TlPu3Br8 (R-3m) by r2SCAN+rVV10 => DOS at the Fermi level (SOC included) 0.64 per eV per atom
LiAg3Ir2O6 (C2/m), at 300 K by DFT-r2SCAN => lattice contribution to the thermal conductivity parallel to a 3.5 W/(m·K), κph ∥ b 2.9 W/(m·K), c-axis phonon thermal conductivity kph 5.7 W/(m·K)
MgPd9Ga2 (P4/mmm) by DFT-r2SCAN => Vzz at the Mg nucleus 0.14 ×10²¹ V/m², (Vxx − Vyy)/Vzz at the Mg site 0.00, size of the Mg NMR quadrupolar coupling CQ 0.658 MHz, maximum magnesium nuclear quadrupole resonance (NQR) frequency 0.197 MHz, Vzz at the Ga nucleus -0.42 ×10²¹ V/m², (Vxx − Vyy)/Vzz at the Ga site 0.00
Pu2F5 (C2/c) by DFT-r2SCAN => net magnetization 0.0 μ_B/atom
K3Si(NO3)F6 (P63/mmc) by DFT-r2SCAN => vibrational free energy F_vib at T = 50 K 70 meV/atom, vibrational free energy F_vib at T = 100 K 67 meV/atom, vibrational free energy F_vib at T = 200 K 53 meV/atom, vibrational free energy F_vib at T = 298 K 31 meV/atom, vibrational free energy F_vib at T = 600 K -71 meV/atom, vibrational free energy F_vib at T = 1000 K -260 meV/atom
K4CuCl5 (R3m) by DFT-HSE06 => computed min. direct gap 3.175 eV
PdIn4Bi3Sb (P-43m) by r2SCAN+rVV10 => density ρ 7.34 g/cm³, formation energy with respect to competing phases 215 meV/atom, atomization energy per atom 2.83 eV atom⁻¹, total DOS at the Fermi energy 0.14 per eV per atom
C6H4F2O (difluorophenol) (P212121) by r2SCAN+rVV10 => E_hull 293 meV/atom, atomization energy per atom 5.13 eV atom⁻¹, density ρ 1.72 g/cm³
La2TaMoN5 (P21) by DFT-r2SCAN => density of states at the Fermi level 0.11 per eV per atom
BaIr2B2 (I4/mmm) by r2SCAN + spin-orbit coupling (remark: The undoped crystal's own electrons and holes change the coefficient by 10 μV/K or more up to 10²¹ per cm³ at 300 K, up to 10²¹ at 600 K and up to 10²¹ at 900 K, and the second set's often at heavier doping and lower temperature too. Those values hang on the overlap, and on giving electrons and holes the same relaxation time. r2SCAN can close a real gap. HSE06 gives these bands no gap) => carrier concentration n = p in the undoped material at 300 K 1.2e+21 per cm³, carrier concentration n = p in the undoped material at 600 K 1.3e+21 per cm³, carrier concentration n = p in the undoped material at 900 K 1.4e+21 per cm³
ferroelectric caesium dihydrogen phosphate, positive charge carriers (holes) by r2SCAN + spin-orbit coupling (remark: The holes are so heavy that they may hop rather than move in bands, which the calculation assumes) => thermopower S with 1e+18 carriers/cm³ at 300 K 753 μV/K, thermopower S with 1e+19 carriers/cm³ at 300 K 555 μV/K, thermopower S with 1e+20 carriers/cm³ at 300 K 357 μV/K, thermopower S with 1e+21 carriers/cm³ at 300 K 162 μV/K
Sc3Ni20B6 (Fm-3m) by DFT-r2SCAN => computed Eg 0.0 eV
TaCo3B2 (P6/mmm) by DFT-r2SCAN => DOS at the Fermi level (SOC included) 0.46 per eV per atom, cohesive energy including spin-orbit coupling 5.96 eV atom⁻¹
ScMgGaAl (Pmmm) by DFT-r2SCAN => ε″ (interband, 3 eV) 13, ε″ (interband, 5 eV) 12
MgRh7 (Fm-3m) by DFT-r2SCAN => Mg–Rh nearest-neighbor distance 2.70 Å, first-neighbor distance r(Rh–Rh) 2.70 Å
Li8SnO6 (octalithium stannate) (R-3) by DFT-r2SCAN => shear modulus μ 68.7 GPa, modulus of elasticity 169 GPa, Poisson's ratio (μ) 0.23, density ρ 3.45 g/cm³, B 103 GPa, universal anisotropic index 0.58
SrZnO2 (I-42d) by DFT-r2SCAN => me* 0.36 m₀
HfNb2Mo (P4/mmm), +4.5% shear strain between [001] and [100] by DFT (LDA) => DOS within ~0.2 eV of EF 1.212 states/eV per atom, mean Fermi velocity ⟨vF⟩ 4.196 10⁵ m/s
InSb(110) on CaCrO4(100) by r2SCAN+rVV10 with HSE06 band edges => VBM of the film relative to the substrate 3.48 eV, CBM of the film relative to the substrate 0.00 eV
amorphous Pb–O–Bi–Si (9.8 at.% Pb, 62.9 at.% O, 2.8 at.% Bi and 24.5 at.% Si) by r2SCAN+rVV10 (remark: a learned potential made the glass) => harmonic specific heat at 100 K 0.176 J/g·K, harmonic specific heat at 150 K 0.246 J/g·K, harmonic specific heat at 200 K 0.302 J/g·K, harmonic specific heat at 250 K 0.348 J/g·K, harmonic specific heat at 300 K 0.386 J/g·K, harmonic specific heat at 400 K 0.442 J/g·K
V4Cr3Co (Pmmm) by DFT-r2SCAN => real permittivity ε′ at 633 nm 11, imaginary part of the relative permittivity at 633 nm 27
L21 Ru2HfSn, (111) facet by r2SCAN+rVV10 => surface energy 3.0 J/m^2
BaTaS3 (P63/mmc) by DFT-r2SCAN => ΔEf -1.8 eV atom⁻¹
Ag2CuGeS4 (Pmn21) by DFT-r2SCAN => Vzz at the Ge nucleus 0.74 ×10²¹ V/m², (Vxx − Vyy)/Vzz at the Ge site 0.91, size of the Ge NMR quadrupolar coupling CQ 3.50 MHz, maximum germanium nuclear quadrupole resonance (NQR) frequency 0.543 MHz